| Crystal | Symmetry | System | Theory | Remark | net magnetic moment μ [μB/atom] |
|---|---|---|---|---|---|
| GaS2 | Aea2 | - | r2SCAN+rVV10 | - | 0.00 |
| Rb2AgGdCl6 | Fm-3m | - | r2SCAN+rVV10 | - | 0.70 |
| CaMnSb2 | P4/nmm | - | WC | - | 0.00 |
| CoSn | Pm-3m | using the CoAl cell parameters | LDA+SOC | doubtful | 0.00 |
| Sc2MnNiO6 | P21/c | (010) surface, 8.0 Å film | PBEsol+U | not the ground state | 0.50 |
| orthorhombic O3PbSr | Pnma | - | r2SCAN | - | 0.00 |
| CFe2Ge2Y2 | C2/m | - | r2SCAN | - | 0.00 |
| GaMn3Se8V | R3m | (0001) biaxial strain, ε = +0.5% | HSE06 | doubtful | 0.54 |
| O6VY3 | R-3 | - | r2SCAN+U | the magnetic order is undecided | 0.20 |
| CuAs3 | Pmmn | - | r2SCAN | - | 0.00 |
| Ag2Au6Mn | C2/m | +2.4% biaxial strain parallel to (100), zero out-of-plane strain | PBEsol | - | 0.48 |
| Ba2Bi2CuF14Mg | C2/c | - | r2SCAN+U | - | 0.05 |
| I3La2N | P-1 | - | vdW-DF-cx | - | 0.00 |
| Co2Mo | Immm | +3% biaxial strain parallel to (001), zero out-of-plane strain | PBEsol | - | 0.44 |
| CuMg4O5 | C2/m | - | r2SCAN | - | 0.00 |
| MnO6SeSr | P312 | - | r2SCAN+U | - | 0.00 |
| CaHI | P4/nmm | - | r2SCAN+rVV10 | - | 0.00 |
| Co5Mn2Ni3 | Amm2 | - | r2SCAN | - | 1.68 |
| corundum-type O3V2 | R-3c | (10-10) biaxial strain, ε = -2.4% | OFR2 | - | 0.80 |
| As36Co10Fe2K3 | P-1 | - | r2SCAN | the magnetic order is undecided | 0.01 |
| Co3S2Se2 | C2/m | - | r2SCAN | - | 0.00 |
| Co2F6Mg | P-31m | - | mTASK | - | 0.67 |
| LaNi5Si3 | Cmcm | - | r2SCAN | - | 0.00 |
| Co2CsO6Pa | Cmcm | - | r2SCAN+U | - | 0.00 |